First-principles data

Co3Ni2Ir2 (C2/m, No. 12)
functional: r2SCAN+SOC
magnetocrystalline anisotropy K: 12.0 MJ/m³
anisotropy energy E_ani: 1.3 meV per magnetic atom
μ₀H_a: 23 T
magnetic hardness parameter κ: 3.02
theoretical maximum energy product: 329 kJ/m³
spin magnetisation: 1.29 T

Fr3Ir2O6 (R-3, No. 148)
functional: r2SCAN+SOC
remark: may be wrong, to judge by measurements
magnetocrystalline anisotropy K: -58.3 MJ/m³
anisotropy energy E_ani: -42 meV per magnetic atom

NbMn3B2 (P6/mmm, No. 191)
functional: r2SCAN+SOC
magnetocrystalline anisotropy K: 1.07 MJ/m³
anisotropy energy E_ani: 0.14 meV per magnetic atom
μ₀H_a: 2.6 T
magnetic hardness parameter κ: 1.12
theoretical maximum energy product: 214 kJ/m³
spin magnetisation: 1.04 T

Li5Rh3O8 (P-1, No. 2)
functional: r2SCAN+SOC
magnetocrystalline anisotropy K: 4.31 MJ/m³
anisotropy energy E_ani: 1.3 meV per magnetic atom
spin magnetisation: 0.16 T

Ni2Pt (C2/m, No. 12)
functional: r2SCAN+SOC
magnetocrystalline anisotropy K: 4.54 MJ/m³
anisotropy energy E_ani: 0.53 meV per magnetic atom
μ₀H_a: 18 T
magnetic hardness parameter κ: 3.77
theoretical maximum energy product: 80 kJ/m³
spin magnetisation: 0.63 T

Sc2VPd9 (P4/mmm, No. 123)
functional: r2SCAN+SOC
magnetocrystalline anisotropy K: -0.19 MJ/m³
anisotropy energy E_ani: -0.22 meV per magnetic atom

Ti3CrPt12 (P4/mmm)
functional: r2SCAN+SOC
magnetocrystalline anisotropy K: -0.65 MJ/m³
anisotropy energy E_ani: -0.98 meV per magnetic atom
spin magnetisation: 0.17 T

Ta6CrFe5 (Cmmm, No. 65)
functional: r2SCAN+SOC
magnetocrystalline anisotropy K: 1.15 MJ/m³
anisotropy energy E_ani: 0.25 meV per magnetic atom
μ₀H_a: 10 T
magnetic hardness parameter κ: 4.30
theoretical maximum energy product: 16 kJ/m³
spin magnetisation: 0.28 T